Simulation summary

formula & symmetry & functional & result \\
\hline
LaRhIn4 & #63 & r2SCAN & La 5d partial density of states at the Fermi level per eV per La atom 0.44; La 4f partial density of states at the Fermi level per eV per La atom 0.099; Rh 4d partial density of states at the Fermi level per eV per Rh atom 0.36; In 5s partial density of states at the Fermi level per eV per In atom 0.049; In 5p partial density of states at the Fermi level per eV per In atom 0.23 \\
Rh5Ir & #38 & r2SCAN & Rh 4d partial density of states at the Fermi level per eV per Rh atom 1.47; Ir 5d partial density of states at the Fermi level per eV per Ir atom 1.30 \\
Ce3Pd20Ge6 & #225 & r2SCAN & Ce 5d partial density of states at the Fermi level per eV per Ce atom 0.40; Ce 4f partial density of states at the Fermi level per eV per Ce atom 1.57; Pd 4d partial density of states at the Fermi level per eV per Pd atom 0.19; Ge 4s partial density of states at the Fermi level per eV per Ge atom 0.026; Ge 4p partial density of states at the Fermi level per eV per Ge atom 0.39 \\
Au4GaBi2Sb & P2/m & r2SCAN & Au 5d partial density of states at the Fermi level per eV per Au atom 0.095; Ga 4s partial density of states at the Fermi level per eV per Ga atom 0.073; Ga 4p partial density of states at the Fermi level per eV per Ga atom 0.45; Bi 6s partial density of states at the Fermi level per eV per Bi atom 0.020; Bi 6p partial density of states at the Fermi level per eV per Bi atom 0.61; Sb 5s partial density of states at the Fermi level per eV per Sb atom 0.040 \\
Sc5CoNi2In2 & P4/mbm & r2SCAN & Sc 3d partial density of states at the Fermi level per eV per Sc atom 0.69; Co 3d partial density of states at the Fermi level per eV per Co atom 0.42; Ni 3d partial density of states at the Fermi level per eV per Ni atom 0.18; In 5s partial density of states at the Fermi level per eV per In atom 0.038; In 5p partial density of states at the Fermi level per eV per In atom 0.32 \\
Pd2BiAs & #166 & r2SCAN & Pd 4d partial density of states at the Fermi level per eV per Pd atom 0.26; Bi 6s partial density of states at the Fermi level per eV per Bi atom 0.020; Bi 6p partial density of states at the Fermi level per eV per Bi atom 0.37; As 4s partial density of states at the Fermi level per eV per As atom 0.040; As 4p partial density of states at the Fermi level per eV per As atom 0.55 \\
Ti2Ir5GaB2 & P4/mbm & r2SCAN & Ti 3d partial density of states at the Fermi level per eV per Ti atom 0.61; Ir 5d partial density of states at the Fermi level per eV per Ir atom 0.37; Ga 4s partial density of states at the Fermi level per eV per Ga atom 0.042; Ga 4p partial density of states at the Fermi level per eV per Ga atom 0.098; B 2p partial density of states at the Fermi level per eV per B atom 0.065 \\
ErMnGe & #62 & r2SCAN & Er 5d partial density of states at the Fermi level per eV per Er atom 1.03; Mn 3d partial density of states at the Fermi level per eV per Mn atom 0.86; Ge 4s partial density of states at the Fermi level per eV per Ge atom 0.012; Ge 4p partial density of states at the Fermi level per eV per Ge atom 0.17 \\